Computed values

Q: What does r2SCAN + SOC give for FrCeCuS3 (space group Cmcm)?
A: The valence-band spin-splitting energy is 0.00 meV, the k-linear spin-splitting coefficient of the valence band is 0.00 eV Å, the conduction-electron spin splitting is 0.00 meV and the spin-splitting coefficient α for conduction electrons is 0.00 eV Å.

Task: estimate the r2SCAN + SOC result for C5H4CdN2O5 (space group P21/c).
Answer: valence-band spin-splitting energy 0.00 meV, k-linear spin-splitting coefficient of the valence band 0.00 eV Å, conduction-electron spin splitting 0.00 meV and spin-splitting coefficient α for conduction electrons 0.00 eV Å

Task: estimate the r2SCAN + SOC result for RbKAgP (space group P21/m).
Answer: valence-band spin-splitting energy 0.00 meV, k-linear spin-splitting coefficient of the valence band 0.00 eV Å, conduction-electron spin splitting 0.00 meV and spin-splitting coefficient α for conduction electrons 0.00 eV Å

Q: What does r2SCAN + SOC give for RbAtCl4 (space group I4/mcm)?
A: The valence-band spin-splitting energy is 0.00 meV, the k-linear spin-splitting coefficient of the valence band is 0.00 eV Å, the conduction-electron spin splitting is 0.00 meV and the spin-splitting coefficient α for conduction electrons is 0.00 eV Å.